NaAu(CN3S2)2·3H2O (#2), (010) slab, N-terminated, with N and NH beneath by r²SCAN+rVV10 -> Δz of surface N (positive away from the slab center) 0.08 angstrom
P1 Ru1 Se1 (#14), (001) slab, P-terminated, with Se beneath by DFT (r2SCAN) -> Δz of surface P (positive away from the slab center) -0.41 angstrom
Ca2 O5 W1 (#5), (20-1) slab, Ca-terminated, with O beneath by DFT (r2SCAN) -> Δz of surface Ca (positive away from the slab center) -0.53 angstrom
Gd1 Rh1 Si1 (#62), (001) slab, Gd-terminated, with Si beneath by DFT (r2SCAN) -> Δz of surface Gd (positive away from the slab center) -0.01 angstrom
Pd5 S1 Sc1 (#123), (101) slab, terminated by half a layer of Pd, with Pd and Pd beneath by DFT (r2SCAN) -> Δz of surface Pd (positive away from the slab center) -0.27 angstrom
perovskite BaZrS3, (001) slab, terminated by 2 S, with S beneath by r²SCAN+rVV10 -> Δz of surface S (positive away from the slab center) -0.11 angstrom
S4 Si1 Sn1 Sr1 (#11), (011) slab, SnS2-terminated, with SrS beneath by DFT (r2SCAN) -> Δz of surface Sn (positive away from the slab center) -0.23 angstrom
RbTiBr3 (P-1), (011) surface, ending in RbBr over 2 Br by r²SCAN+U+rVV10 -> Δz of surface Br (positive away from the slab center) 0.03 angstrom, Δz of surface Rb (positive away from the slab center) -0.36 angstrom
Hg1 Nd2 O4 (#12), (311) slab, terminated by 0.5 O (out of NdO), with half a layer of Hg, O, NdO0.5 (out of NdO) and NdO beneath by DFT (r2SCAN) -> Δz of surface O (positive away from the slab center) -0.14 angstrom
Ge1 Ni2 Zn3 (#227), (111) slab, terminated by half a layer of Ge, with 3 Zn beneath by DFT (r2SCAN) -> Δz of surface Ge (positive away from the slab center) 0.14 angstrom
La6IrO12 (R-3), (0001) surface, ending in 3 O over 3 O and 3 La by DFT (r2SCAN) -> Δz of surface O (positive away from the slab center) -0.18 angstrom
MgCd7Te8 (F-43m), (100) surface, ending in half a plane of Cd over 4 Te by r²SCAN+rVV10 -> Δz of surface Cd (positive away from the slab center) -1.51 angstrom